Calculated properties

Crystal, Symmetry, Case, Functional, Remark, Net magnetic moment [μB/atom]
Sc4 Zn5 Zr1, P4/mmm, -, DFT (r2SCAN), -, 0.00
Cl3 Hg1 Ti1, P-1, -, r2SCAN+U+rVV10, -, 0.00
Mn2 S2 Se1 Sn1, C2/m, -, hybrid DFT (HSE06), not the ground state, 1.09
perovskite CaCrO3, -, "(001)-oriented surface, slab thickness = 5.2 Å", hybrid DFT (HSE06), not the ground state, 0.40
Bi2 O4 Zn1, P42/mbc, -, r2SCANh, -, 0.00
F6 Mg1 Mo1, R-3, -, r2SCAN+U+rVV10, the magnetic order is undecided, 0.25
Ba1 O3 Si1, I41/a, -, hybrid DFT (HSE06), -, 0.00
Au1 Eu1 F1 Te1, P4/nmm, -, vdW-DF2, doubtful: it relaxed to a cell whose proportions differ from the given one's by over 8%, 1.74
Mg4 Mn1 Pd5, P4/mmm, -, DFT (r2SCAN), -, 0.00
C1 Co2 Fe1 Sc1, P4/mmm, -, LAK, -, 0.95
Co2 Hf3 Sc2, C2/m, -, DFT (r2SCAN), -, 0.00
Bi4SnTe7, P-3m1, -, optB86b-vdW, -, 0.00
Al9 Ga6 Rh1 Sc16, Fm-3m, -, DFT (r2SCAN), -, 0.00
O4 Ti1 V1, Pmc21, (001) plane strained biaxially by -0.75%, HSE03, -, 0.17
Au5 Ge3 La2, Ibam, -, DFT (r2SCAN), -, 0.00
Au1 Ga1 Hf1, P-6m2, -, DFT (r2SCAN), -, 0.00
Sc6FeRh5, Immm, -, DFT (r2SCAN), -, 0.00
Be2 S1 Se1, Pna21, -, DFT (r2SCAN), -, 0.00
Ba4 Cu2 La2 O9, P-4n2, -, r2SCAN+U, -, 0.00
Au1 Co1 Na2 O4, Cm, +1.5% biaxial (100) strain at constant perpendicular cell length, WC, -, 0.00
β-SrCN2, -, -, r2SCAN+rVV10, -, 0.00
Ag1 Rh1, Pm-3m, -, hybrid DFT (HSE06), -, 0.61
Li2EuSiSe4, I-42m, -, DFT (r2SCAN), -, 0.00
Cl2 I4 Rb2 U1, C2/m, -, r2SCAN+U, -, 0.22
HgNpCl5, P-1, -, r2SCAN+rVV10, -, 0.43
Cu2 O4 Y1, I41/a, -, BLYP, "doubtful: the run may have ended in a false, metastable or unconverged electronic or spin state", 0.00
As3 Ga1 Sn1 Zn1, Imm2, -, r2SCAN+rVV10, -, 0.00
Cu1 H6 Ra1 Rh1, P212121, -, DFT (r2SCAN), -, 0.00
Cr3 Si1 V2, P-3m1, -, DFT (r2SCAN), -, 0.00
Fe2CuAlC, P4/mmm, -, PBEsol+SOC, -, 0.21
Co4 Fe1 Pr1, P-6m2, -, DFT (r2SCAN), 4f moments left out, 1.51
Cu3 S2, R32, -, DFT (r2SCAN), -, 0.17